Computed values

crystal & symmetry & case & functional & remark & c-axis lattice thermal conductivity at 300 K [W/m-K] \\
\hline
indium aluminum nitride In$_5$AlN$_6$ & P-4m2 & - & DFT-PBEsol & doubtful & 43.39 \\
CuAlS2 & P-4m2 & at 9 GPa & DFT-r2SCAN & doubtful: two programs disagree under PBEsol & 10.34 \\
Al$_5$P$_2$As$_2$Sb & R3m & - & DFT-PBEsol & doubtful & 13.10 \\